Simulation summary

r2SCAN predicts that orthorhombic HNiZr (Cmcm) has a states at the Fermi level per eV per atom of its element (Zr 4d) of 0.76, a states at the Fermi level per eV per atom of its element (Ni 3d) of 0.39 and a states at the Fermi level per eV per atom of its element (H 1s) of 0.026. PBEsol predicts that trigonal Cd₂MgS₆Zn₃ (P3m1) (P3m1 chemical order, 7% hetero-pairs) has a volume of 21.6 Å³/atom. r²SCAN+rVV10 shifted to the HSE06 gap gives monoclinic F₉SbXe₂ (Cc) a refractive index at long wavelengths of 1.61, an electronic permittivity of 2.58, a refractive index at 589 nm of 1.63, a birefringence at long wavelengths of 0.239, a birefringence at 589 nm of 0.265 and a Abbe number of 30. r²SCAN+rVV10 gives K3PbCe2S6 (C2/m) a nearest neighbours (Ce–S) of 2.80 Å, a nearest neighbours (Pb–S) of 2.97 Å and a nearest neighbours (K–S) of 3.11 Å.